With BEEF-vdW, we obtain for Ru2CuAl3 [Amm2] a unit-cell volume (Z = 2) of 167.2 Å³. With r²SCAN+rVV10, we obtain for zinc-blende scandium(III) nitride [F4̄3m] a unit-cell volume (Z = 4) of 115.8 Å³. With r2SCAN, we obtain for BaRh₂SnSb [P4/nmm] a unit-cell volume (Z = 2) of 232.0 Å³. With PBEsol, we obtain for NaMgSb [P4/nmm] a unit-cell volume of 162.4 Å³ and a number of formula units Z of 2. With PBEsol, we obtain for Al3GaAs4 [P-43m] a unit-cell volume of 183.0 Å³ and a number of formula units Z of 1. Calculations on cubic ZrO2 [Fm-3m] with MACE-MPA-0 (machine-learned potential) yield a unit-cell volume (Z = 4) of 137.2 Å³. With r2SCAN, we obtain for MgZn₄Te₅ [R3̄m] a unit-cell volume (hexagonal axes) of 723.0 Å³ and a number of formula units Z of 3. With PBEsol, we obtain for C15 ZrMo₂ a unit-cell volume (Z = 8) of 427.0 Å³. Calculations on V₈Al₃ [C2/m] with r2SCAN yield a unit-cell volume of 303.2 Å³, a number of formula units Z of 2 and a volume per atom of 13.78 Å³. Calculations on K₂HgTiSe₄ [I4̄2m] with HSE06 yield a unit-cell volume (16 atoms) of 449.1 Å³ and a volume per atom of 28.07 Å³. Calculations on Ta₃W₂B₁₂ [R3̄m] with r2SCAN yield a unit-cell volume (hexagonal axes, Z = 3) of 450.8 Å³. With PET-MAD-S 1.6 (machine-learned potential), we obtain for NaBeAs [P6₃/mmc] a unit-cell volume of 112.3 Å³ and a number of formula units Z of 2. With PET-OMat-S (machine-learned potential), we obtain for WMoC₂ [R3̄m] a unit-cell volume (hexagonal axes, 12 atoms) of 125.7 Å³. Calculations on weberite-type Y₃TaO₇ [C222₁] with MACE-MPA-0 (machine-learned potential) yield a unit-cell volume of 602.7 Å³ and a number of formula units Z of 4. With r²SCAN+rVV10, we obtain for Rb₃Pt₃Sb₂ [R3̄m] a unit-cell volume (hexagonal axes, Z = 3) of 671.0 Å³. Calculations on CaPd₆Bi [Cmmm] with SevenNet-l3i5 (machine-learned potential) yield a unit-cell volume (48 atoms) of 847.9 Å³. Calculations on Cs2Sc2PaSe6 [C2/m] with r²SCAN+rVV10 yield a unit-cell volume of 711.5 Å³ and a number of atoms in the cell of 22. Calculations on Y₃FeNi₂ [P4/mmm] with PBEsol yield a unit-cell volume of 109.0 Å³ and a number of formula units Z of 1. With MACE-MPA-0 (machine-learned potential), we obtain for Li₃AsSe₄ [P4̄3m] a unit-cell volume of 202.7 Å³ and a number of formula units Z of 1. With r2SCAN, we obtain for YbAgGe [P6̄2m] a unit-cell volume of 185.5 Å³ and a number of atoms in the cell of 9. With r2SCAN, we obtain for Cs₂Pb₂IBr₅ [I4/mmm] a unit-cell volume of 866.6 Å³ and a number of formula units Z of 2. With vdW-DF-cx, we obtain for aragonite-type barium carbonate a unit-cell volume of 298.6 Å³ and a number of atoms in the cell of 20. Calculations on RbNiGe₃O₈ [C2] with PBE+U yield a unit-cell volume of 885.6 Å³ and a number of atoms in the cell of 52. Calculations on W₃B₂C₂ [P6₃/mmc] with r2SCAN yield a unit-cell volume (Z = 2) of 138.9 Å³.